DFT-r2SCAN predicts that LiBC in Cmce has a total magnetic moment of 0.00 μB per formula unit. LAK gives Au2P2S6 in C2/c, monoclinic a total magnetic moment of 0.00 μB per formula unit. PBE+U gives GdAg2TlS3 in Pnma (remark: another spin order may be lower) a total magnetic moment of 7.0 μB per formula unit. r2SCAN+rVV10 gives Pt3Sn4Se4 in P1, triclinic a total magnetic moment of 0.00 μB per formula unit. DFT-r2SCAN predicts that MgNi2-type ZrFe2 has a total magnetic moment of 3.64 μB per formula unit. vdW-DF2 predicts that Mn3Si in P63/mmc (remark: not the ground state) has a total magnetic moment of 4.44 μB per formula unit. DFT-r2SCAN gives FeCoNi2 in F-43m, cubic a total magnetic moment of 5.96 μB per formula unit. HSE06+D3 gives Li2ThP2 in P-3m1, trigonal a total magnetic moment of 0.00 μB per formula unit. HSE06+D3 gives 15R-ZnS a total magnetic moment of 0.00 μB per formula unit. r2SCAN+rVV10 gives Sr2AgAsI2 in P63/mmc a total magnetic moment of 0.00 μB per formula unit. DFT-r2SCAN predicts that MnCoPd6 in P4/mmm, tetragonal has a total magnetic moment of 7.95 μB per formula unit. DFT-r2SCAN predicts that TaON in I41md has a total magnetic moment of 0.00 μB per formula unit. DFT-r2SCAN gives Zr3Cu4Ga4 in Immm, orthorhombic a total magnetic moment of 0.00 μB per formula unit. DFT-r2SCAN gives LiAlCl4 in I-4, tetragonal a total magnetic moment of 0.00 μB per formula unit. r2SCAN+rVV10 gives PdAsP in P-1, triclinic a total magnetic moment of 0.00 μB per formula unit. revTPSS gives Zr5Co2 in C2/c a total magnetic moment of 0.00 μB per formula unit. r2SCAN+rVV10 predicts that K3Bi3MnSe8 in R-3m, rhombohedral has a total magnetic moment of 0.00 μB per formula unit. TM predicts that MoPt3 in Pm-3m has a total magnetic moment of 1.89 μB per formula unit. DFT-PBEsol gives RuCu2Al4 in R-3m a total magnetic moment of 0.00 μB per formula unit. DFT-r2SCAN predicts that Mg2Zr5N8 in F222 has a total magnetic moment of 0.00 μB per formula unit. PBE0 predicts that Na2LiAlF6 in P21/c has a total magnetic moment of 0.00 μB per formula unit. DFT-PBEsol gives FePd2Ge3 in Pnma, orthorhombic a total magnetic moment of 0.00 μB per formula unit. DFT-r2SCAN predicts that Bi2O3 in R-3c, rhombohedral has a total magnetic moment of 0.00 μB per formula unit. r2SCAN+rVV10 predicts that KAgSe in P4/nmm, tetragonal has a total magnetic moment of 0.00 μB per formula unit.